DFT results

compound  space group  method  remark  result
Y3GeS2  P-3m1  PBEsol  -  unit-cell volume 131.1 Å³; number of formula units Z 1
Co3Mn2Si  P-3m1, no. 164  r²SCAN  -  unit-cell volume 66.47 Å³; number of atoms in the cell 6
F4Na2OSTe  Cm, no. 8  PBEsol  -  unit-cell volume 310.3 Å³; number of formula units Z 2; volume per atom 17.24 Å³
C2InV4Zn  P-6m2, no. 187  r²SCAN  -  unit-cell volume 100.2 Å³; number of formula units Z 1
Ag3AlCo3  R3m, no. 160  r²SCAN  doubtful  unit-cell volume (hexagonal axes) 300.3 Å³; number of formula units Z 3
YLuCu2C2  Fmmm  r²SCAN  -  unit-cell volume 733.6 Å³; number of formula units Z 8
Os  P63/mmc  optB86b-vdW  -  unit-cell volume 28.34 Å³; number of atoms in the cell 2; volume per atom 14.17 Å³
OSnTi2  P63/mmc, no. 194  r²SCAN  -  unit-cell volume 117.5 Å³; number of atoms in the cell 8